{"formula": "ZrNbZn6", "sg": "P4/mmm", "case": "Mg_Zn center (next to 4 Nb and 8 Zn), 1 in 24", "xc": "BEEF-vdW", "ΔE_sub [eV]": 0.35}